Calculated properties

With r2SCAN+U+rVV10, we obtain for TlCoBr₄ [No. 2] an average volume per atom of 32.5 Å3/atom.